First-principles data

crystal	symmetry	theory	result
tantalum molybdenum nitride (Ta3Mo3N4)	#99	r²SCAN	unit cell volume 115.7 Å³; number of formula units Z 1; volume per atom 11.57 Å³
Mg4Se3S5	#1	MACE-MPA-0 (machine-learned potential)	unit cell volume 269.0 Å³; number of formula units Z 1
Cu-Ni-Sn compound Cu2NiSn	#129	GGA-PBEsol	unit cell volume 106.4 Å³; number of formula units Z 2
ZnSiN2	#166	PET-OMAD-S (machine-learned potential)	unit cell volume (hexagonal axes, Z = 3) 150.5 Å³; volume per atom 12.54 Å³
Y2ZnIn	P4/mmm	HSE	unit cell volume (4 atoms) 98.65 Å³
CaP2O4	I4/mmm	SevenNet-0 (machine-learned potential)	unit cell volume (Z = 2) 183.0 Å³
niobium oxide (NbO2)	#141	GGA-PBEsol	unit cell volume (12 atoms) 139.5 Å³
cubic CaZrF6	#225	r²SCAN	unit cell volume 621.1 Å³; number of formula units Z 4; volume per atom 19.41 Å³
hafnium zirconium titanium nitride (HfZrTiN3)	#107	MACE-MPA-0 (machine-learned potential)	unit cell volume 135.7 Å³; number of atoms in the cell 12; volume per atom 11.31 Å³
Ta-Nb-Pd compound Ta5Nb6Pd	#71	r²SCAN	unit cell volume (24 atoms) 425.8 Å³
Pb8S3Se5	#10	MACE-MPA-0 (machine-learned potential)	unit cell volume 465.9 Å³; number of formula units Z 1; volume per atom 29.12 Å³
MgSiN2	#160	r²SCAN	unit cell volume (hexagonal axes, 12 atoms) 129.6 Å³; volume per atom 10.80 Å³